First-principles data

r2SCAN gives a (103) slab of orthorhombic Hg3 Li4 Mg1 (space group Immm) an E_vac − EF of 3.4 eV.
r2SCAN predicts that a (0001) slab of rhombohedral Ba6 Ga5 O1 (space group R-3c) (terminated by a half layer of O over Ga) has an E_vac − EF of 2.7 eV.
r2SCAN predicts that a (100) slab of tetragonal Cu4 Pt5 (space group I4/mmm) (12.1 Å film) has an E_vac − EF of 4.9 eV.
r2SCAN gives a (110) slab of CrB-type niobium monoboride (terminated by Nb over B) an E_vac − EF of 3.1 eV. When NbB (Cmcm) is measured, the work function is 3.61 eV (298 K).
r2SCAN predicts that the (001) surface of MnRhAs2 (space group Pmc21) (ending in MnRh over As) has an E_vac − EF of 4.3 eV.
r2SCAN gives a (10-13) slab of trigonal Ca1 Hf2 P3 (space group P-3m1) an E_vac − EF of 3.2 eV.
r2SCAN gives a (11-20) slab of hexagonal Al1 Cu2 (space group P6122) an E_vac − EF of 4.5 eV.
r2SCAN predicts that a (100) slab of eta-Zr4Pd2O (terminated by 4 Zr over Zr) has an E_vac − EF of 3.5 eV.
WC gives a (100) slab of tetragonal Ge2 Ti3 (space group P4/mbm) (6.7 Å film) an E_vac − EF of 3.6 eV.
r2SCAN+rVV10 gives the (001) surface of Ba2Bi (space group I4/mmm) (ending in Ba over Bi) an E_vac − EF of 1.7 eV.
r2SCAN predicts that a (110) slab of cubic Ni3 Sb4 Zr3 (space group I-43d) (no spin) has an E_vac − EF of 4.5 eV.
HSE06 predicts that the (10-10) surface of Y4AuCu2Zn (space group R-3m) (7.1 Å film) has an E_vac − EF of 3.1 eV.
r2SCAN+SOC predicts that a (001) slab of tetragonal C4 Hf5 N1 (space group I4/m) (9.2 Å film) has an E_vac − EF of 3.5 eV.
optB86b-vdW gives a (10-10) surface slab of Ge3 La2 Mg6 (about 7 Å thick (on the ordered crystal's own axes), with Si for the outermost Ge) an E_vac − EF of 3.9 eV.
r2SCAN predicts that the (001) surface of LaNiN (space group P42/mmc) (no spin) has an E_vac − EF of 2.1 eV.
LDA gives a (110) slab of tetragonal Ag1 Ni1 Pt4 (space group P4/mmm) (3.9 Å film) an E_vac − EF of 5.6 eV.